Within r2SCAN, TlBi in I4/m is found to have a mean atomic volume of 32.8 Å3/atom.
Within r2SCAN+rVV10 with HSE06 band edges, R-3c RhF3(01-12) on R-3c Al2O3(01-12) is found to have a ΔEv (RhF3 relative to Al2O3) of 0.817 eV and a ΔEc (RhF3 relative to Al2O3) of -4.18 eV.
Within r2SCAN, Cu2ZnTeO6 in C2/c is found to have a formation energy relative to the convex hull of 42 meV atom⁻¹, a cohesive energy per atom of 3.89 eV atom⁻¹, a density ρ of 5.52 g/cm^3 and a formation enthalpy with spin-orbit coupling of -1.027 eV atom⁻¹.
The dilute limit of Cu doping in Hf4NbC4N in Cm was studied in PBEsol, where its dissolution energy of copper equals 3.26 eV, its ΔH_sol(Cu) at saturation equals 3.26 eV, its relaxation volume of the Cu solute equals 8.6 Å³ and its ΔH_sol(saturation) − ΔH_sol(elemental reference) equals 0.00 eV.
Hole carriers in BaTiTeO6 in P312 was studied in HSE06 + spin-orbit coupling, where its Seebeck coefficient at 600 K and a carrier concentration of 1e+18 cm⁻³ equals 789 μV/K, its Seebeck coefficient at 600 K and a carrier concentration of 1e+19 cm⁻³ equals 591 μV/K, its Seebeck coefficient at 600 K and a carrier concentration of 1e+20 cm⁻³ equals 393 μV/K and its Seebeck coefficient at 600 K and a carrier concentration of 1e+21 cm⁻³ equals 200 μV/K.
MnIrZn2 in I4/mmm was studied in r2SCAN, where its mean atomic volume equals 13.8 Å3/atom.
vanadium monosulfide in Pnma (-0.8% biaxial strain in the (010) plane) was studied in PBEsol, where its density of states within about 0.2 eV of the Fermi energy equals 0.884 states/eV per atom, its ΔE vs. the undeformed cell equals 1.810 meV atom⁻¹ and its average in-plane normal stress (+ tensile, − compressive) equals -2.766 GPa.
Within r2SCAN+U, Sm2V2O7 in Fd-3m is found to have an E_form of -3.15 eV atom⁻¹.
Within HSE06, cobalt disilicide in I4/mcm (remark: without LO-TO splitting) is found to have a maximum zone-center phonon frequency (no LO-TO splitting) of 444 cm-1.
Within r2SCAN, Sc5HfAl6 in Immm is found to have a mean atomic volume of 19.0 Å3/atom.
amorphous Hf51Zr25Al14Ti10 oxide was studied in r2SCAN with HSE06's shift (remark: a learned potential made the glass), where its calculated Eg (Tauc) equals 4.391 eV and its n (λ = 633 nm) equals 2.108.
LaY2P in R-3m was studied in r2SCAN+rVV10, where its maximum integrated spin magnetization within an atomic sphere equals 0.27 Bohr magnetons.
Tl3NpF8 in Pm-3m was studied in r2SCAN, where its m*_DOS (electrons) equals 7.0 mₑ, its conduction-band effective DOS at 300 K equals 4.6e+20 per cm³, its energy difference from the first conduction band to the next with the same spin equals 0.37 eV, its mh* equals 4.1 mₑ, its valence-band density-of-states effective mass equals 5.6 mₑ and its 300 K effective density of valence-band states NV equals 3.4e+20 per cm³.
Within r2SCAN+U, Sr2MnTaO6 in P21/c (at 300 K) is found to have an a-axis lattice thermal conductivity of 3.4 W m⁻¹ K⁻¹, a LTC along the b-axis of 3.7 W m⁻¹ K⁻¹ and a phonon thermal conductivity parallel to c of 3.2 W m⁻¹ K⁻¹.
LiGaO2 in R-3m was studied in TASK (remark: doubtful), where its directionally averaged hole effective mass (harmonic mean) equals 1.433 mₑ.
Within r2SCAN, CaAu4Ge2 in C2/m is found to have a calculated band gap Eg of 0.00 eV.
ScPd9Ag2 in P4/mmm was studied in r2SCAN, where its optical reflectivity R at 450 nm equals 60 %, its optical reflectivity R at 550 nm equals 57 %, its optical reflectivity R at 633 nm equals 63 % and its optical reflectivity R at 650 nm equals 64 %.
Within r2SCAN, CaGaSiH in P3m1 is found to have a formation energy relative to the convex hull of 16 meV atom⁻¹, a cohesive energy per atom of 3.44 eV atom⁻¹ and a density ρ of 3.39 g/cm^3.
Within r2SCAN+U, CuMg2Co3O8 in R3m is found to have a m*_DOS (electrons) of 11 mₑ, a conduction-band effective DOS at 300 K of 8.8e+20 per cm³, an energy difference from the first conduction band to the next with the same spin of 0.07 eV, a separation between Ec↑ and Ec↓ of 1.91 eV, a mh* of 5.7 mₑ and a valence-band density-of-states effective mass of 5.2 mₑ.
Co2CrTe6 in R3 was studied in r2SCAN, where its K0 equals 56 GPa.
Within r2SCAN, Ca2MgSbO6 in P21/c (remark: without LO-TO splitting) is found to have a maximum zone-center phonon frequency (no LO-TO splitting) of 698 cm-1.
Within r2SCAN+U, BaMnTeO6 in P312 is found to have a maximum phonon frequency of 710 cm-1, a highest zone-center longitudinal optical phonon frequency of 703 cm-1, a ⟨ωph⟩ of 384 cm-1, a Debye temperature ΘD based on the mean phonon frequency ⟨ω⟩ of 737 K, a largest phonon band gap of 81 cm-1 and a ZPE of 71.4 meV atom⁻¹.
Within r2SCAN, RuCu4Ni4 in I4/mmm is found to have a density ρ of 9.564 g/cm^3, a ⟨dNN⟩ of 2.467 Å, a lattice parameter a of 7.497 Å, a unit-cell edge length c of 3.645 Å, a Ni–neighbour distance averaged over the 12 closest atoms of 2.515 Å and a Cu–neighbour distance averaged over the 12 closest atoms of 2.530 Å.
Within HSE06 + spin-orbit coupling, Cd0.375Mg0.625S0.4375Se0.5625/Zn0.0625Cd0.9375S on GaAs(001) is found to have a ΔEc (Zn0.0625Cd0.9375S relative to Cd0.375Mg0.625S0.4375Se0.5625) of -0.674 eV, a calculated band gap Eg of Cd0.375Mg0.625S0.4375Se0.5625 of 2.704 eV and a calculated band gap Eg of Zn0.0625Cd0.9375S of 2.099 eV.
Within LDA, BP in P63/mmc is found to have a density of states within about 0.2 eV of the Fermi energy of 0.265 states/eV per atom, a ⟨vF⟩ of 10.44 10⁵ m/s and a ΔE relative to the ZB phase of 1164 meV atom⁻¹.
FeNiPdPt in I-4m2 was studied in r2SCAN, where its ρ × λ (worst axis) equals 10.2 ×10⁻¹⁶ Ω m² and its spin polarization of the current equals 61 %.
Within r2SCAN, Ca2MnIr4Ge3 in P-4m2 is found to have a K0 of 145 GPa.
the P42/nmc ZrO2(100)/Cmcm YBO3(100) interface was studied in r2SCAN+rVV10, where its W_sep equals 1.72 J m-2, its shortest interatomic distance across the interface equals 2.21 Å and its interface dipole potential step ΔV equals 0.50 eV.
Within r2SCAN+rVV10, CH3N5OZn in Pbcm is found to have an out-of-plane distance between a layer's outermost nuclei of 7.11 Å, an interlayer d-spacing of the bulk of 6.25 Å and a shortest interlayer contact of 2.13 Å.
Within r2SCAN, Ca3Au2Sn3 in Cmcm is found to have a mean Bader atomic volume of calcium of 15.0 Å³, a mean Bader atomic volume of gold of 31.2 Å³ and a mean Bader atomic volume of tin of 32.3 Å³.
C4H8ClCuOS in P21/c was studied in r2SCAN+rVV10, where its calculated band gap Eg equals 3.38 eV.
ThAl4C4 in I4/m was studied in r2SCAN, where its density ρ equals 5.72 g/cm^3, its E_compound − E_competing phases equals -28 meV atom⁻¹ and its cohesive energy per atom equals 5.97 eV atom⁻¹.